- tetragonal CuPdOSe (space group P4/nmm, No. 129): DFT (r2SCAN) volume 15.4 Å³ per atom
- orthorhombic Nb5VS8 (space group Pmna, No. 53): DFT (r2SCAN) shear modulus 76 GPa, Young's modulus 185 GPa
- WMn2Pd9 (space group P4/mmm): DFT (r2SCAN) electrons per atom (filled shells, W 5d) 4.7, band centre from the Fermi level (filled shells, W 5d) -3.58 eV, electrons per atom (filled shells, Mn 3d) 5.4, band centre from the Fermi level (filled shells, Mn 3d) -2.96 eV, electrons per atom (filled shells, Pd 4d) 9.3, band centre from the Fermi level (filled shells, Pd 4d) -2.99 eV
- trigonal CrCdInF6 (space group P312, No. 149): DFT (r2SCAN) mean electron mass 1.57 electron masses
- lanthanum niobium zirconium bismuth oxide glass (La0.32Nb0.28Zr0.28Bi0.12O1.92): r²SCAN+rVV10 (remark: a learned potential made the glass) electronic dielectric constant 4.60, static dielectric constant 26.1
- tetragonal Zr2Sn (space group P4/nmm, No. 129): PET-MAD-S 1.6 (machine-learned potential) elastic constant C44 45.15 GPa, Poisson's ratio (Hill average) 0.327
- gamma-cupric molybdate (space group P-1, No. 2), (01-1) face, terminated by 3 O over O: DFT (r2SCAN) outer atoms move out from slab middle (O) -0.06 Å
- rhombohedral Sr3Pt2 (space group R-3, No. 148): DFT (r2SCAN) reflectance (450 nm) 39 %, reflectance (550 nm) 40 %, reflectance (633 nm) 41 %, reflectance (650 nm) 43 %
- tetragonal CaLa2Cu2 (space group P4/mbm, No. 127): DFT (r2SCAN) colour CIELAB (L*) 80, colour CIELAB (a*) -1, colour CIELAB (b*) 10, colour CIELAB (C*) 10
- orthorhombic CdZn4Se4Te (space group Imm2, No. 44), pressurized to 1.5 GPa: Stillinger-Weber (force field) lowest optical phonon at the zone centre (negative if imaginary) 49.22 cm⁻¹
- PdSeO3, H substituting for O (3-fold site) in a sheet, 1 in 18: DFT (r2SCAN) substitution energy 2.30 eV
- rhombohedral terbium monobromide (TbBr) (space group R-3m, No. 166): r²SCAN+D4 energy of formation -1.47 eV per atom
- tetragonal BaSeS2 (space group P-42_1m, No. 113), negative charge carriers (e⁻): HSE06 with spin–orbit coupling Seebeck coefficient at 300 K (doping 1e+18 per cm³) -449 μV/K, Seebeck coefficient at 300 K (doping 1e+19 per cm³) -256 μV/K, Seebeck coefficient at 300 K (doping 1e+20 per cm³) -99 μV/K, Seebeck coefficient at 300 K (doping 1e+21 per cm³) -54 μV/K
- monoclinic Ba3Si4P6 (space group P2_1/m, No. 11), positive charge carriers (holes): r²SCAN with spin–orbit coupling (remark: The undoped crystal's own electrons and holes change the coefficient by 10 μV/K or more up to 10¹⁹ per cm³ at 900 K, and the second set's often at heavier doping and lower temperature too. Those values hang on the gap, and on giving electrons and holes the same relaxation time. r2SCAN usually makes a gap too narrow. HSE06 gives these bands a gap of 1.08 eV) Seebeck coefficient at 900 K (doping 1e+19 per cm³) 396 μV/K, Seebeck coefficient at 900 K (doping 1e+20 per cm³) 242 μV/K, Seebeck coefficient at 900 K (doping 1e+21 per cm³) 101 μV/K
- monoclinic Fr3TlO2 (space group P2_1/m, No. 11): r²SCAN+rVV10 field gradient Vzz (Tl) 69.2 ×10²¹ V/m², field gradient's asymmetry (Tl) 0.34
- rhombohedral Nb2V3W (space group R-3m, No. 166): DFT (r2SCAN) volume 15.7 Å³ per atom
- hexagonal Zr3Ti3Ge2Si (space group P-62m, No. 189): DFT (r2SCAN) permittivity at 633 nm (ε1) -3.3, permittivity at 633 nm (ε2) 20
- tetragonal RbNa3Li12Si4O16 (space group I4/m, No. 87): DFT (r2SCAN) electrons per atom (filled shells, Rb 4p) 5.9, band centre from the valence band top (filled shells, Rb 4p) -9.25 eV, electrons per atom (filled shells, Si 3p) 0.9, band centre from the valence band top (filled shells, Si 3p) -3.47 eV, electrons per atom (filled shells, O 2p) 5.3, band centre from the valence band top (filled shells, O 2p) -1.87 eV
- tetragonal Ca2Pd4AlSi3 (space group P-4m2, No. 115): DFT (r2SCAN) resistivity times mean free path along worst axis 18.6 ×10⁻¹⁶ Ω m²
- Ag2F5 (space group C2/m): DFT (r2SCAN) net moment 0.00 μB per atom
- BaZrF6 (space group Cmme), Zr on Ba's site, in the growth that favours it most: r²SCAN with HSE06 band edges formation energy with Fermi level at valence band top (charge +3) -12.17 eV, formation energy with Fermi level at valence band top (charge +2) -11.59 eV, formation energy with Fermi level at valence band top (charge +1) -5.12 eV, formation energy with Fermi level at valence band top (charge 0) 2.11 eV
- AgP3Se6 (space group C2): r²SCAN+rVV10 shifted to the HSE06 gap refractive index at long wavelengths 3.23, electronic permittivity 10.4, refractive index at 589 nm 4.24, birefringence at long wavelengths 0.571, birefringence at 589 nm 1.228, onset of direct absorption at 1 per μm 1.93 eV
- HfTiN2 (space group I41/amd): DFT-PBEsol net moment 0.00 μB per atom
- phenanthrene (C14H10): rVV10 (remark: doubtful) mean electron mass 2.91 electron masses